Calculated properties

crystal, symmetry, method, remark, result
B2Mo7, P4/mbm, r2SCAN, -, net moment per formula unit 0.00 μB
CsPt3Sc, P-3m1, r2SCAN+rVV10, -, magnetic moment 0.00 μB per formula unit
Pd2CuGa6, P-3m1, r2SCAN, -, total spin moment per formula unit 0.00 μB
C2Mn5, C2/c, r2SCAN, -, total spin moment 1.27 μB per formula unit
ScTc2, Fd-3m, r2SCAN, -, net magnetic moment per f.u. 0.00 μB
Cu2Se2SnTe2Zn, P1, r2SCAN+rVV10, -, magnetic moment 0.00 μB/formula unit
ErO5SbZr, P4mm, r2SCAN+rVV10, 4f moments left out, total magnetic moment 0.00 μB/formula unit
CuNbO3, R3c, r2SCANh, -, magnetic moment 0.00 μB/formula unit
Mn2O5Sn, Cmcm, r2SCAN, -, magnetic moment 0.00 μB/formula unit
pyrophanite (manganese(II) titanate), -, RPBE, in its own antiferromagnetic order, net magnetic moment 0.00 μB per formula unit
Co3Mn, P4/mmm, vdW-DF2, -, net magnetic moment 7.65 μB/formula unit
PbS2Sr, P4/mmm, r2SCAN+rVV10, -, total magnetic moment 0.00 μB/formula unit
La2FeAlO6, P4/mmm, HSEsol, doubtful; another spin order may be lower, net moment 1.88 μB/formula unit
InSbSe, Pnma, r2SCAN+rVV10, -, total magnetic moment 0.00 μB per formula unit
Cr6MoO12, R-3, r2SCAN, another spin order may be lower, total spin moment 17.97 μB per formula unit
CoNbTe2, Cmce, r2SCAN+rVV10, -, net magnetic moment 0.00 μB/formula unit
Ti4VZn, C2/m, r2SCAN, -, net magnetic moment 0.00 μB per formula unit
Nb6O16Sr, Amm2, HSE06, -, magnetic moment 0.00 μB per formula unit
Cs3Cu5O4, C2/m, r2SCAN+U, -, magnetic moment 0.00 μB per formula unit
MnPd2, Pnma, r2SCAN, -, net magnetic moment per f.u. 0.00 μB
P2PrRu2, I4/mmm, r2SCAN, other calculations of this phase find no net moment, magnetic moment 2.30 μB per formula unit
Ir3NiYZn, P-6m2, r2SCAN, -, net moment 0.00 μB/formula unit
CaCs2O8Rb4TeV2, P-3m1, r2SCAN, -, net moment 0.00 μB/formula unit
tetragonal YOCl, P4/nmm, r2SCAN+D4, -, net magnetic moment 0.00 μB/formula unit
Ga2N3Tl, Cmc21, r2SCAN, -, magnetic moment per formula unit 0.00 μB
O10Pu4Y, I4/m, r2SCAN+U, -, net magnetic moment 15.0 μB per formula unit
BiCdIO2, Amm2, r2SCAN+rVV10, -, net magnetic moment 0.00 μB/formula unit
CrF7Mo, Cmcm, r2SCAN+U+rVV10, the magnetic order is undecided, total magnetic moment 0.00 μB per formula unit
SrCu2Sb2, P4/nmm, r2SCAN, -, total spin moment 0.00 μB per formula unit
As8Li5Zr6, R-3m, r2SCAN, -, magnetic moment 0.00 μB per formula unit
Li6La5Se8, R-3m, r2SCAN+rVV10, -, magnetic moment 0.00 μB per formula unit
GeP3Zr4, Pm-3m, r2SCAN, -, total magnetic moment 0.00 μB per formula unit